Q: What does optPBE-vdW give for La2CuAuIn2Ga4 [Pmm2, #25] ((1+1) SL)?
A: The density of electronic states g(E) within roughly 0.4 eV on either side of the Fermi level is 0.338 states/eV per atom.